With r²SCAN, we obtain for tetragonal FeCo4Al5 (P4/mmm, #123) a heat of formation of -0.46 eV/atom.
Calculations on hexagonal EuAuSb (P6_3/mmc, #194) with HSEsol yield a heat of formation of -0.99 eV/atom.